crystal & symmetry & theory & remark & result & measured \\
\hline
Zr$_{2}$InC MAX phase & - & DFT-r2SCAN & - & theoretical density 6.974 g cm⁻³; mean nearest-neighbour (NN) spacing 2.522 Å; length of lattice vector a 3.363 Å; c 15.04 Å; average distance from the In site to its 6 nearest neighbors 3.184 Å & density 7.1 g/cm³ (theoretical density from lattice parameters), a = 3.34, c = 14.91 Å (MAX phase) \\
monoclinic Ti$_{5}$VC$_{6}$ & No. 12 & DFT-r2SCAN & - & theoretical density 5.048 g cm⁻³; mean nearest-neighbour (NN) spacing 2.132 Å; length of lattice vector a 5.264 Å; length of lattice vector b 9.120 Å; c 5.266 Å; β angle of the conventional unit cell 109.5 ° & - \\
orthorhombic Cu$_{2}$SnSe$_{2}$Te & No. 44 & DFT-r2SCAN & - & theoretical density 5.892 g cm⁻³; mean nearest-neighbour (NN) spacing 2.470 Å; length of lattice vector a 4.164 Å; length of lattice vector b 12.31 Å; c 5.842 Å; average distance from the Se site to its 4 nearest neighbors 2.460 Å & - \\
monoclinic B$_{4}$N$_{4}$Se$_{3}$ & No. 3 & DFT-r2SCAN & - & theoretical density 3.03 g cm⁻³; energy above the convex hull of competing phases 14 meV per atom; cohesive energy of the solid 5.67 eV atom⁻¹ & - \\
orthorhombic Rb$_{3}$LiMn$_{2}$ScF$_{11}$ & No. 69 & r²SCAN+U & - & theoretical density 4.06 g cm⁻³; energy above the convex hull of competing phases 46 meV per atom & - \\
TbNiSi & Pnma & DFT-r2SCAN & - & theoretical density 8.00 g cm⁻³; DOS at the Fermi level 0.60 per eV per atom & - \\
LiSi2N3 & Pbcn & DFT-r2SCAN & - & theoretical density 2.98 g cm⁻³; energy above the convex hull of competing phases 11 meV per atom; cohesive energy of the solid 5.52 eV atom⁻¹ & - \\
amorphous Sn$_{0.15}$As$_{0.2}$Sb$_{0.35}$Se$_{0.3}$ & - & r²SCAN+rVV10 & a learned potential made the glass & mass per unit volume 5.65 g cm⁻³ & - \\
tetragonal Zr$_{2}$TiVMo$_{4}$N$_{3}$ & No. 123 & DFT-r2SCAN & - & theoretical density 8.13 g cm⁻³; energy above the convex hull of competing phases 60 meV per atom; cohesive energy of the solid 6.28 eV atom⁻¹; DOS at the Fermi level 0.39 per eV per atom & - \\
rhombohedral La$_{2}$Ge$_{2}$S & No. 166 & DFT-r2SCAN & - & theoretical density 6.086 g cm⁻³; mean nearest-neighbour (NN) spacing 2.830 Å; length of lattice vector a 4.307 Å; c 23.19 Å; average distance from the S site to its 6 nearest neighbors 3.047 Å & - \\
cubic Re$_{3}$Ni & No. 221 & DFT-r2SCAN & - & theoretical density 18.80 g cm⁻³; energy above the convex hull of competing phases 130 meV per atom; cohesive energy of the solid 6.81 eV atom⁻¹; DOS at the Fermi level 0.60 per eV per atom & - \\
B2 TiCo & Pm-3m & DFT-r2SCAN & - & theoretical density 6.65 g cm⁻³; energy above the convex hull of competing phases -78 meV per atom; cohesive energy of the solid 5.11 eV atom⁻¹; DOS at the Fermi level 0.58 per eV per atom & - \\